First-principles data

InCoSc2 in P4/mmm by r2SCAN meta-GGA => cell volume V (4 atoms) 76.67 Å³